Simulation summary

trigonal CaRu₂O₆ (#162) was studied in PBEsol, where its cell volume equals 111.6 Å³, its number of formula units Z equals 1 and its volume per atom equals 12.40 Å³. orthorhombic Ca₇Al₄Ge₆ (#65) was studied in PBEsol, where its conventional cell volume (34 atoms) equals 800.4 Å³ and its volume per atom equals 23.54 Å³.